Simulation summary

Compound & Symmetry & Method & Result \\
\hline
KFePO4 & P21/c & r²SCAN+U & unit cell volume (56 atoms) 824.9 Å³; volume per atom 14.73 Å³ \\
Ba2MgP2 & Cmc2_1 & LDA & volume of the conventional unit cell 577.7 Å³; number of formula units Z 4 \\
MoWB4 & Cm & PBEsol & unit cell volume (12 atoms) 108.4 Å³ \\
Ag2CuSn & Fm-3m & r²SCAN+rVV10 & volume of the conventional unit cell (Z = 4) 275.3 Å³; volume per atom 17.21 Å³ \\
Ba3Mn4As2P4 & Pmm2 & r2SCAN & unit-cell volume 301.1 Å³; number of formula units Z 1 \\
AlSiP3 & Pnma & r²SCAN+rVV10 & conventional cell volume (20 atoms) 352.8 Å³ \\
SrTiPt2Al & I-4m2 & vdW-DF3-opt1 & unit-cell volume (10 atoms) 199.6 Å³ \\
Ba2ThZr4N8 & R-3m & r2SCAN & volume of the conventional unit cell (hexagonal axes, 45 atoms) 681.3 Å³ \\
Ta & Pm-3n & r2SCAN & unit cell volume (8 atoms) 148.3 Å³ \\
RbGdPt6B2 & P6/mmm & r2SCAN & unit cell volume (Z = 1) 211.6 Å³; volume per atom 21.16 Å³ \\
ZrZnAg & I4mm & r2SCAN & unit cell volume 107.3 Å³; number of atoms in the cell 6; volume per atom 17.89 Å³ \\
Ga6Se & Pbcm & r2SCAN & unit cell volume (Z = 8) 1377 Å³ \\
KMgSbCl6 & P312 & WC & unit cell volume (Z = 1) 268.0 Å³ \\
NaRbKAs & F-43m & PBEsol & unit cell volume (Z = 4) 526.2 Å³ \\
BiTaO4 & Cmc2_1 & r2SCAN & volume of the conventional unit cell (Z = 4) 333.5 Å³ \\
SiGe & Pmma & PET-OMAD-S (machine-learned potential) & cell volume 84.95 Å³; number of formula units Z 2 \\